First-principles data

We ran r2SCAN+D3(BJ) on a (10-11)-oriented rhombohedral O12Ti6W surface (R-3, No. 148) (11.3 Å slab) (remark: doubtful: it includes the strain energy of another functional's geometry) and found that its E_surf is 1.35 J m⁻².
We ran r2SCAN on a (1 2 0)-oriented surface of orthorhombic gallium selenide (GaSe) (Pnnm, No. 58) and found that its E_surf is 0.43 J m⁻².
We ran r2SCAN on a (1 2 -2)-oriented monoclinic HfOZr surface (P2_1/c, No. 14) and found that its E_surf is 2.04 J m⁻².
When the (001) surface of Mg3MnRh4 (Pmmm) is calculated with r2SCAN, the E_surf is 1.70 J m⁻².
When a (3 1 1)-oriented cubic As7BiGa8 surface (F-43m, No. 216) is calculated with r2SCAN, the E_surf is 0.74 J m⁻².
When the (001) surface of Hg3TeS2 (Imm2) is calculated with r2SCAN+rVV10, the E_surf is 0.27 J m⁻².
We ran r2SCAN on a (10-10)-oriented hexagonal NaO2Ta surface (P6_3/mmc, No. 194) and found that its E_surf is 1.64 J m⁻².
We ran r2SCAN on a (0 0 1)-oriented tetragonal O4Pt2Zr surface (I4_1/a, No. 88) and found that its E_surf is 1.09 J m⁻².
We ran r2SCAN on the (130) surface of LuNiSn4 (Cmmm) (ending in half a plane of Sn over Sn and Sn) and found that its E_surf is 0.68 J m⁻².
When a (1 0 0)-oriented orthorhombic Ba2CdSb2 surface (Cmc2_1, No. 36) (9.7 Å slab) is calculated with PBEsol, the E_surf is 0.69 J m⁻².
We ran r2SCAN on a (1 0 0)-oriented monoclinic GaN3TiZn surface (P2_1, No. 4) and found that its E_surf is 1.58 J m⁻².
We ran r2SCAN+rVV10 on a (1 0 1)-oriented monoclinic Al2GaP3 surface (Cc, No. 9) and found that its E_surf is 1.13 J m⁻².
We ran r2SCAN on a (0001)-oriented rhombohedral As3Bi surface (R-3m, No. 166) (3.7 Å slab) and found that its E_surf is 0.11 J m⁻².
We ran r2SCAN on a (0001)-oriented rhombohedral Cu6Ge surface (R-3m, No. 166) and found that its E_surf is 1.39 J m⁻².
We ran r2SCAN on a (1 0 2)-oriented triclinic GePb2SnTe4 surface (P1, No. 1) and found that its E_surf is 0.22 J m⁻².
We ran TM on a (0 0 1)-oriented monoclinic Al2GaInO6 surface (C2/c, No. 15) (10.4 Å slab) (remark: doubtful: it includes the strain energy of another functional's geometry) and found that its E_surf is 1.21 J m⁻².